Simulation summary

When AgFe(CO3)2 [R-3, no. 148] (at 300 K) is calculated with r²SCAN+U, the median group speed of heat-carrying modes in the direction of best heat conduction is 2.0 km/s and the median lifetime of heat-carrying phonons along the direction of highest thermal conductivity is 5.5 ps. We ran r²SCAN+rVV10 on CuAlP2S6 [R3, no. 146] (at 600 K) and found that its median group speed of heat-carrying modes in the direction of best heat conduction is 3.2 km/s and its median lifetime of heat-carrying phonons along the direction of highest thermal conductivity is 8.3 ps. We ran r²SCAN+rVV10 on 1T-HfSe2 [P-3m1] (at 300 K) and found that its median speed of heat-carrying phonons along the lowest-κ direction is 1.3 km/s and its median phonon scattering time for heat-carrying modes in the direction of poorest heat conduction is 84 ps. When Ba2BiInSe5 [Cmc21, no. 36] (at 300 K) is calculated with r²SCAN+rVV10, the median group speed of heat-carrying modes in the direction of best heat conduction is 1.3 km/s and the median lifetime of heat-carrying phonons along the direction of highest thermal conductivity is 9.7 ps. When β-ZrNBr (at 300 K) is calculated with r²SCAN+rVV10, the median speed of heat-carrying phonons along the lowest-κ direction is 1.6 km/s and the median phonon scattering time for heat-carrying modes in the direction of poorest heat conduction is 79 ps. We ran DFT (r2SCAN) on SrAu2P4 [Fddd, no. 70] (at 600 K) and found that its median group speed of heat-carrying modes in the direction of best heat conduction is 1.5 km/s and its median lifetime of heat-carrying phonons along the direction of highest thermal conductivity is 1.9 ps. When CaSe2O5 [Pbcn, no. 60] (at 300 K) is calculated with DFT (r2SCAN), the median group velocity vg of the heat carriers is 1.7 km/s and the κ-weighted median phonon relaxation time is 2.1 ps. We ran DFT (r2SCAN) on Ca2Pt3O8 [R-3m, no. 166] (at 300 K) and found that its median group speed of heat-carrying modes in the direction of best heat conduction is 2.3 km/s and its median lifetime of heat-carrying phonons along the direction of highest thermal conductivity is 35 ps. When CaPtTeO6 [P312, no. 149] (at 600 K) is calculated with DFT (r2SCAN), the median group speed of heat-carrying modes in the direction of best heat conduction is 2.3 km/s and the median lifetime of heat-carrying phonons along the direction of highest thermal conductivity is 6.9 ps. When Cu3(AsO4)2 [P-1] (at 300 K) is calculated with DFT (r2SCAN), the median group speed of heat-carrying modes in the direction of best heat conduction is 2.5 km/s and the median lifetime of heat-carrying phonons along the direction of highest thermal conductivity is 10 ps. We ran DFT (r2SCAN) on RbAu(SeO4)2 [C2/m, no. 12] (at 300 K) and found that its median speed of heat-carrying phonons along the lowest-κ direction is 0.93 km/s and its median phonon scattering time for heat-carrying modes in the direction of poorest heat conduction is 3.1 ps. We ran DFT (r2SCAN) on K2MgH4 [I4/mmm, no. 139] (at 300 K) and found that its median group speed of heat-carrying modes in the direction of best heat conduction is 2.8 km/s and its median lifetime of heat-carrying phonons along the direction of highest thermal conductivity is 23 ps. We ran DFT (r2SCAN) on Ca2HfO4 [Pbam, no. 55] (at 600 K) and found that its median group speed of heat-carrying modes in the direction of best heat conduction is 2.9 km/s and its median lifetime of heat-carrying phonons along the direction of highest thermal conductivity is 2.6 ps. When AlGeTe [R-3m, no. 166] (at 300 K) is calculated with r²SCAN+rVV10, the median speed of heat-carrying phonons along the lowest-κ direction is 0.93 km/s and the median phonon scattering time for heat-carrying modes in the direction of poorest heat conduction is 94 ps. When AgSnTeO6 [C2/c, no. 15] (at 600 K) is calculated with DFT (r2SCAN), the median speed of heat-carrying phonons along the lowest-κ direction is 1.3 km/s and the median phonon scattering time for heat-carrying modes in the direction of poorest heat conduction is 8.8 ps. We ran DFT (r2SCAN) on baryte (BaSO4) (at 300 K) and found that its median group velocity vg of the heat carriers is 2.0 km/s.